DFT results

Q: What does r²SCAN+rVV10 give for Si3Te2Se [P-3m1]?
A: The net moment is 0.00 μB/formula unit.

Q: What does r2SCAN give for MoRuP [Pnma]?
A: The net moment is 0.00 μB/formula unit.

Task: estimate the r²SCAN+rVV10 result for In<sub>3</sub>AsTe<sub>3</sub> [Cm].
Answer: net moment 0.00 μB/formula unit

Task: estimate the r2SCAN result for LuBi [P63/mmc].
Answer: net moment 0.00 μB/formula unit

Task: estimate the r2SCAN result for YOs<sub>2</sub>B<sub>2</sub> [Fddd].
Answer: net moment 0.00 μB/formula unit

Q: What does r2SCAN give for GdScSi [I4/mmm]?
A: The net moment is 8.06 μB/formula unit.

Q: What does r²SCAN+U+rVV10 give for K3MgMn2Cl9 [P-3m1]?
A: The net moment is 0.00 μB/formula unit.

Task: estimate the r²SCAN+D3(BJ) result for WTiS<sub>3</sub>Te [P3m1].
Answer: net moment 0.10 μB/formula unit

Q: What does HSE06 give for BaAs<sub>3</sub> [C2/m]?
A: The net moment is 0.00 μB/formula unit.

Q: What does r²SCAN-L give for Mn<sub>3</sub>GaVSe<sub>8</sub> [R3m] (remark: doubtful; other calculations of this phase find no net moment)?
A: The net moment is 7.00 μB/formula unit.

Q: What does r2SCAN give for Zr<sub>2</sub>TiAlH [P4/mmm]?
A: The net moment is 0.00 μB/formula unit.

Q: What does PBE give for V<sub>9</sub>Ir<sub>7</sub> [I4/mmm]?
A: The net moment is 0.00 μB/formula unit.

Q: What does PBEsol+SOC give for ScMn<sub>2</sub> [Fd-3m] (remark: doubtful)?
A: The net moment is 0.34 μB/formula unit.

Task: estimate the r2SCAN result for Sr<sub>2</sub>Ru<sub>2</sub>O<sub>7</sub> [Ima2].
Answer: net moment 0.00 μB/formula unit

Q: What does vdW-DF-cx give for Pd<sub>5</sub>GeSb [P4/mmm]?
A: The net moment is 0.00 μB/formula unit.

Task: estimate the PBE+U result for BeFe<sub>2</sub>O<sub>4</sub> [Pnma].
Answer: net moment 0.00 μB/formula unit

Task: estimate the r2SCAN result for Co3SnSi [P4/nmm] (remark: the magnetic order is undecided).
Answer: net moment 4.26 μB/formula unit

Q: What does PBE+U give for Mn<sub>3</sub>P<sub>2</sub>O<sub>8</sub> [P2<sub>1</sub>/c]?
A: The net moment is 5.00 μB/formula unit.

Task: estimate the HSEsol result for Li<sub>2</sub>CaSi<sub>4</sub>S<sub>4</sub> [P-3m1].
Answer: net moment 0.00 μB/formula unit

Q: What does r²SCAN+rVV10 give for KRu<sub>2</sub>P<sub>2</sub> [I4/mmm]?
A: The net moment is 0.00 μB/formula unit.

Task: estimate the r2SCAN result for GeSi2O6 [Pnma].
Answer: net moment 0.00 μB/formula unit

Q: What does r²SCAN+U give for NaCu<sub>2</sub>VO<sub>4</sub> [Pmn2<sub>1</sub>]?
A: The net moment is 0.00 μB/formula unit.

Task: estimate the r²SCAN+rVV10 result for La<sub>2</sub>InSe<sub>4</sub>Br [C2/m].
Answer: net moment 0.00 μB/formula unit

Task: estimate the PBE+U result for GdNi<sub>9</sub>As<sub>5</sub> [P6<sub>3</sub>/mmc].
Answer: net moment 0.00 μB/formula unit

Task: estimate the r2SCAN result for V<sub>3</sub>Fe<sub>3</sub>Sn<sub>4</sub> [Cm] (remark: the magnetic order is undecided).
Answer: net moment 0.00 μB/formula unit

Task: estimate the r2SCAN result for BaGa<sub>5</sub>Si<sub>3</sub> [P1].
Answer: net moment 0.00 μB/formula unit

Q: What does HISS give for MoRu3Co2 [P-6m2] (remark: another spin order may be lower)?
A: The net moment is 6.86 μB/formula unit.

Q: What does r2SCAN give for SrReO<sub>3</sub> [Cmc2<sub>1</sub>]?
A: The net moment is 0.00 μB/formula unit.

Task: estimate the r2SCAN result for SrCu<sub>2</sub>Sn<sub>2</sub>Bi<sub>4</sub> [P2/m].
Answer: net moment 0.00 μB/formula unit

Task: estimate the PBE+U result for Ca<sub>2</sub>Cu<sub>2</sub>VO<sub>5</sub> [Cmmm].
Answer: net moment 0.00 μB/formula unit

Q: What does r2SCAN give for Co3Al2 [R-3m] (remark: another spin order may be lower)?
A: The net moment is 3.42 μB/formula unit.

Q: What does r2SCAN give for Ba2NbMoO6 [Pm-3m]?
A: The net moment is 0.27 μB/formula unit.